Calculated properties

HfZr3 (space group Pmm2) by DFT (r2SCAN) => density of electronic states at εF 0.71 per eV per atom
hexagonal ordered Ta2Sn0.5Ge0.5C (space group P-6m2, no. 187) by DFT (r2SCAN) => density of electronic states at εF 0.34 per eV per atom
orthorhombic RhSe (space group Cmcm, no. 63) by r2SCAN+rVV10 => density of electronic states at εF 0.88 per eV per atom
tetragonal VCu3Au12 (space group P4/mmm, no. 123) by DFT (r2SCAN) => density of electronic states at εF 0.43 per eV per atom
monoclinic RhZn2Ge2 (space group C2/m, no. 12) by DFT (r2SCAN) => density of electronic states at εF 0.28 per eV per atom
BaSrSb4 (space group Pm) by r2SCAN+rVV10 => density of electronic states at εF 0.060 per eV per atom
hexagonal Y3PdSn3Ge2 (space group P-62m, no. 189) by DFT (r2SCAN) => density of electronic states at εF 0.51 per eV per atom
trigonal Zr3CNS (space group P-3m1, no. 164) by DFT (r2SCAN) => density of electronic states at εF 0.30 per eV per atom
rhombohedral Y3Ir7B2 (space group R-3m, no. 166) by DFT (r2SCAN) => density of electronic states at εF 0.85 per eV per atom
hexagonal Ba2Pt7Al12 (space group P-6, no. 174) by DFT (r2SCAN) => density of electronic states at εF 0.37 per eV per atom
LaNi2In2 (space group C2/m) by DFT (r2SCAN) => density of electronic states at εF 0.56 per eV per atom
hexagonal YCu3Zn2 (space group P6/mmm, no. 191) by DFT (r2SCAN) => density of electronic states at εF 0.51 per eV per atom